## LiMn5CoP4 (Amm2)
DFT-r2SCAN results
magnetic moment per formula unit: 11.89 μB